amorphous Zr₆₀B₄₀ by DFT (r2SCAN) (remark: a learned potential made the glass) -> gravimetric density 6.033 g/cc, mean coordination number (MCN) 11.1, average bond distance 2.813 Å, formation energy per atom (E_form) -0.329 eV/atom